First-principles data

crystal	symmetry	functional	plasma frequency [eV]	rms Fermi velocity [×10⁵ m/s]	resistivity times mean free path [×10⁻¹⁶ Ω m²]	lowest plasma frequency [eV]	highest plasma frequency [eV]	resistivity times mean free path along best axis [×10⁻¹⁶ Ω m²]
MgHf<sub>5</sub>Ru<sub>6</sub>	Immm, No. 71	DFT (r2SCAN)	4.77	6.46	14.8	4.48	5.18	12.6